Computed values

crystal, space group, theory, result
S₈Ti₃Zr, "Cmmm, #65", r2SCAN, cell volume V 493.8 Å³; number of formula units Z 2
BCo₂Ga, "P-3m1, #164", r2SCAN, unit cell volume (Z = 1) 42.00 Å³
SnO2, Fd-3m, PBEsol, conventional cell volume 691.6 Å³; number of atoms in the cell 24
Y3O4I, P4/mmm, r2SCAN, unit-cell volume (8 atoms) 144.2 Å³
Ba₈Bi₅I, "I-4, #82", r2SCAN+rVV10, volume of the conventional unit cell (28 atoms) 1195 Å³; volume per atom 42.69 Å³
AlBa₂SbSe₅, "Cmc2₁, #36", r2SCAN+rVV10, unit-cell volume 1050 Å³; number of formula units Z 4
Y3Sc2Ru2, C2/m, r2SCAN, conventional cell volume 334.9 Å³; number of atoms in the cell 14
Fr₈HfTe₈Zr, "Amm2, #38", r2SCAN, unit cell volume 1947 Å³; number of atoms in the cell 36
ScTe, "Fm-3m, #225", PBEsol, unit cell volume 195.1 Å³; number of atoms in the cell 8
Ti3Ir2AgGaAl2, Amm2, PBEsol, cell volume V (Z = 2) 273.4 Å³; volume per atom 15.19 Å³
BeO₄Te, "I-4, #82", MACE-MPA-0 (machine-learned potential), volume of the conventional unit cell (12 atoms) 177.6 Å³
GeIn₅, "Cmmm, #65", BEEF-vdW, unit cell volume 327.0 Å³; number of formula units Z 2
AgCl₅Fr₂, "P4/mmm, #123", r2SCAN, unit cell volume 282.2 Å³; number of formula units Z 1
AuCrS₂, "P-3m1, #164", MACE-MPA-0 (machine-learned potential), unit cell volume (4 atoms) 69.73 Å³
O₆Pb₂TiZr, "Fm-3m, #225", PBE, unit cell volume 540.7 Å³; number of atoms in the cell 40; volume per atom 13.52 Å³
Ir₂Mg₃, "P-3m1, #164", optB88-vdW, volume of the unit cell 91.01 Å³; number of atoms in the cell 5
Nb3Al, P4/mmm, r2SCAN-L, cell volume (Z = 1) 69.91 Å³
Nb₂O₄V, "P1, #1", r2SCAN+U, volume of the conventional unit cell 268.2 Å³; number of atoms in the cell 21; volume per atom 12.77 Å³
AsMgRu, "P4/nmm, #129", r2SCAN, cell volume 101.8 Å³; number of atoms in the cell 6
Cu₃O₄Sr, "Pm-3n, #223", r2SCAN, unit cell volume 182.9 Å³; number of formula units Z 2
Ti3Te2, I4/mmm, r2SCAN+D4, unit cell volume 223.2 Å³; number of formula units Z 2
CdY₂Zn₂, "P4/mbm, #127", PBEsol, volume of the conventional unit cell 218.2 Å³; number of atoms in the cell 10
Cr₂Eu₂MoSi₄, "P2₁/c, #14", PBE+U, cell volume V 313.4 Å³; number of formula units Z 2
CaO2, C2/c, r2SCAN, unit cell volume (12 atoms) 147.7 Å³
HgNa₂Te₂, "Ibam, #72", optB86b-vdW, volume of the unit cell 617.0 Å³; number of atoms in the cell 20
Ga₃InO₆, "R32, #155", MACE-MPA-0 (machine-learned potential), cell volume V (hexagonal axes) 645.1 Å³; number of atoms in the cell 60
Ge₂HfN₄, "P-3m1, #164", r2SCAN+rVV10, unit-cell volume (Z = 1) 83.09 Å³
C₂Ge₃, "I-4m2, #119", PBEsol, conventional cell volume (Z = 4) 284.6 Å³; volume per atom 14.23 Å³
Cl₆GeHgK₂, "R3, #146", r2SCAN+rVV10, unit cell volume (hexagonal axes) 817.2 Å³; number of formula units Z 3
Cl₅KNa₄, "Immm, #71", AM05, cell volume V 495.8 Å³; number of atoms in the cell 20
Ta2Si, I4/mcm, PBE, cell volume V (12 atoms) 195.0 Å³
Pb₂SiSn₃, "Cm, #8", LAK, cell volume V 443.5 Å³; number of atoms in the cell 12